Calculated properties

r2SCAN+rVV10 gives Mg₃Nb₆O₁₁ (112̄0) (P3̄m1) with a Si₃Ge (112) (P4̄m2) [diamond structure (110)] overlayer a work of separation per unit area of 1.75 J m⁻² and a shortest interatomic distance across the interface of 1.70 Å.
r2SCAN meta-GGA gives aluminum arsenate (AlAsO₄) (P3₁21, #152) a one-dimensional root-mean-square displacement of oxygen at 0 K of 6.3 pm, a one-dimensional root-mean-square displacement of oxygen at 300 K of 11.6 pm, a one-dimensional root-mean-square displacement of aluminum at 0 K of 4.6 pm, a one-dimensional root-mean-square displacement of aluminum at 300 K of 8.6 pm, a one-dimensional root-mean-square displacement of arsenic at 0 K of 3.8 pm and a one-dimensional root-mean-square displacement of arsenic at 300 K of 8.4 pm.
r2SCAN+rVV10 predicts that barium zirconium selenide (BaZrSe₃) (Pnma, #62) has a modulus of elasticity in shear of 28.5 GPa, a modulus of elasticity in tension of 71.9 GPa, a Poisson's ratio of 0.26, a mass density of 5.66 g/cm³, an incompressibility K of 49.6 GPa and a universal elastic anisotropy index of 0.77.
r2SCAN meta-GGA gives NiRuCuGe (F4̄3m, #216) an imaginary dielectric function ε_2 (interband only) at 3 eV of 14 and an imaginary dielectric function ε_2 (interband only) at 5 eV of 6.9.
r2SCAN+U and HSE06 gives NiMnV₄O₁₂ (C2, #5) (remark: signs depend on the cell's orientation) a piezoelectric charge constant (d14) of -1.0 pC/N, a piezoelectric charge constant (d16) of 0.0 pC/N, a piezoelectric charge constant (d21) of -0.3 pC/N, a piezoelectric charge constant (d22) of 0.5 pC/N, a piezoelectric charge constant (d23) of 0.1 pC/N and a piezoelectric charge constant (d25) of -2.5 pC/N.
r2SCAN meta-GGA gives Hf₃Ag (Pm3̄n, #223) a Fermi-level DOS projected onto Hf 5d orbitals (per eV per Hf atom) of 1.10 and a Fermi-level DOS projected onto Ag 4d orbitals (per eV per Ag atom) of 0.085.
r2SCAN with HSE06 band edges gives interstitial Cu in MoO3 (Pna21) (remark: further charges may be stable) a triple donor level (+3/+2) above E_v of 1.40 eV, a double donor level (+2/+1) above E_v of 2.39 eV and a double donor level (+2/+1) below E_c of 0.69 eV.
r2SCAN + SOC gives conduction-band electrons in Rb₂LiVO₄ (Cmc2₁, #36) (remark: The electrons are so heavy that they may hop rather than move in bands, which the calculation assumes) a Seebeck coefficient at 600 K and a carrier concentration of 1e+18 cm⁻³ of -815 μV/K, a Seebeck coefficient at 600 K and a carrier concentration of 1e+19 cm⁻³ of -617 μV/K, a Seebeck coefficient at 600 K and a carrier concentration of 1e+20 cm⁻³ of -418 μV/K and a Seebeck coefficient at 600 K and a carrier concentration of 1e+21 cm⁻³ of -220 μV/K.
r2SCAN with HSE06 band edges predicts that In_Zn in zinc oxide (ZnO) (remark: further charges may be stable) has a donor level (+1/0) below E_c of 0.03 eV. In experiments on ZnO (P63mc), the defect level below the conduction band is 63.2 meV (for In, donor, In on Zn site, photoluminescence).
r2SCAN meta-GGA predicts that TlP₂IO₈ (C2/m, #12) has a ΔE_hull of 102 meV/atom, a cohesive energy per atom of 4.21 eV/atom, a mass density of 4.62 g/cm³ and a formation energy with SOC of -1.447 eV/atom.
r2SCAN+rVV10 predicts that CuAlTe2 (I-42d) (at 600 K) has a κ_L along a of 4.7 W/m-K, a lattice thermal conductivity along the b axis of 4.7 W/m-K and a lattice thermal conductivity along the c axis of 4.7 W/m-K.
r2SCAN meta-GGA gives BaCo₁₂B₆ (R3̄m, #166) a cell volume per atom of 10.2 Å³/atom.
HSE06 hybrid DFT predicts that Na₂AgInSe₂ (P6̄m2, #187) has a lowest zone-center optical phonon frequency (negative if imaginary) of -43.00 1/cm.
r2SCAN meta-GGA predicts that Mn₂Ir (Cmcm, #63) has a modulus of elasticity in shear of 101 GPa, a modulus of elasticity in tension of 250 GPa, a Poisson's ratio of 0.23, a mass density of 12.1 g/cm³, an incompressibility K of 157 GPa and a universal elastic anisotropy index of 0.76.
HSE06 hybrid DFT predicts that durangite (NaAl(AsO₄)F) has a calculated min. direct gap of 6.01 eV and a calculated electronic band gap E_g with SOC included of 6.01 eV.
r2SCAN+U predicts that CoMn₃(PO₄)₄ (Pm, #6) has a modulus of elasticity in shear of 40.3 GPa, a modulus of elasticity in tension of 97.0 GPa, a Poisson's ratio of 0.20, a mass density of 3.68 g/cm³, an incompressibility K of 53.9 GPa and a universal elastic anisotropy index of 1.6.